First-principles data

With r2SCAN, we obtain for trigonal BaY6Si3B6O24F2 (11-20) [P3m1] an E_surf of 2.4 J/m².
Calculations on orthorhombic Y3RuGe2 (102) [Pnma] with r2SCAN yield an E_surf of 1.2 J/m².
Calculations on the (010) surface of Na2CrN2 [Ibam] with PBEsol yield an E_surf of 0.4 J/m².
With r2SCAN, we obtain for hexagonal Y3MnAlS7 (10-10) [P6_3] (half a plane of Mn termination above S) an E_surf of 0.7 J/m².
Calculations on orthorhombic Pd5Ga3 (010) [Pbam] (half a plane of PdGa termination above Pd) with r2SCAN yield an E_surf of 1.5 J/m².
With r2SCAN+rVV10, we obtain for triclinic CsCdZn3Ga3Al2Te3Se9 (-123) [P1] an E_surf of 0.6 J/m².
With r2SCAN, we obtain for the (110) surface of RuSi2 [Cmce] an E_surf of 1.6 J/m².
Calculations on rhombohedral HgAsP (11-20) [R3m] with r2SCAN+rVV10 (remark: perhaps lowered by a distortion) yield an E_surf of 0.7 J/m².
With r2SCAN, we obtain for orthorhombic Al5As3Se3 (110) [Pmm2] an E_surf of 0.9 J/m².
With r2SCAN, we obtain for thortveitite-type indium germanate (111) (O termination above InO) an E_surf of 1.1 J/m².
With r2SCAN, we obtain for tetragonal LiAsN2 (110) [I-42d] an E_surf of 1.7 J/m².
With r2SCAN+U, we obtain for orthorhombic Pt2TiO6 (311) [Pbcn] an E_surf of 1.7 J/m².